1. Fm-3m PbS(110) on I-42d CuGaTe2(110): r2SCAN+rVV10 work of separation 0.857 J/m², shortest distance across 2.28 Å, interface dipole -0.710 eV
2. Fm-3m NaF(100)/I-42d AgGaSe2(110): r2SCAN+rVV10 work of separation 0.24 J/m², shortest distance across 1.90 Å, interface dipole -1.47 eV
3. P2_1/c La2SiO5(100)/R-3m MgCN2(11-20): r2SCAN+rVV10 work of separation 1.18 J/m², shortest distance across 2.05 Å, interface dipole -1.44 eV
4. Fm-3m RbCl(100)/Pm-3m Mg3NF3(100): r2SCAN+rVV10 work of separation 0.318 J/m², shortest distance across 2.75 Å, interface dipole -0.234 eV
5. Fm-3m Al(100) on Cmc21 BaMgF4(010): r2SCAN+rVV10 (remark: this method failed a lab check: work of separation) work of separation 0.329 J/m²
6. P4/nmm WO3(001)/Pm-3m LaAlO3(100): r2SCAN+rVV10 work of separation 1.38 J/m², shortest distance across 1.83 Å, interface dipole 1.75 eV
7. Fm-3m Ag(110)/R-3m RbSmS2(0001), lattice match 2: r2SCAN+rVV10 (remark: this method failed a lab check: work of separation) work of separation 0.310 J/m²
8. R-3m Ge4As2Te7(0001)/Pnma LaAsTe(100): r2SCAN+rVV10 work of separation 0.59 J/m², shortest distance across 3.33 Å, interface dipole 1.51 eV
9. TiN(001) in contact with quartz-structured SiO2(0001): r2SCAN+rVV10 (remark: this method failed a lab check: a work of adhesion's change between two substrates) work of separation 0.35 J/m², work of adhesion (at most twice the metal's surface energy) 0.35 J/m², contact angle 144 degrees
10. Fm-3m SrF2(111) on P63/mmc YSF(0001): r2SCAN+rVV10 work of separation 0.992 J/m², shortest distance across 2.21 Å, interface dipole -1.16 eV
11. R-3m B6O(10-11)/Fd-3m Si(100): r2SCAN+rVV10 work of separation 2.97 J/m², shortest distance across 1.80 Å, interface dipole 0.231 eV
12. R-3m Sb2Te3(0001)/P4/nmm BiOCl(001): r2SCAN+rVV10 work of separation 0.25 J/m², shortest distance across 3.62 Å, interface dipole -0.05 eV
13. P6_3/mmc V2AlC(0001)/F-43m ZnS(111)B, lattice match 2: r2SCAN+rVV10 (remark: this method failed a lab check: work of separation) work of separation 3.27 J/m²
14. Pbcn FeAl3Si2(001)/Pm-3m YB6(110): r2SCAN+rVV10 work of separation 2.75 J/m², shortest distance across 1.95 Å, contact potential -1.29 eV
15. P6_3/mmc CrSb(10-10)/P6_3/mmc WS2(0001): r2SCAN+rVV10 (remark: this method failed a lab check: work of separation) work of separation 0.319 J/m²
16. P6/mmm SrAg5(0001)/I-42m NiSi3P4(101): r2SCAN+rVV10 (remark: this method failed a lab check: work of separation) work of separation 1.76 J/m²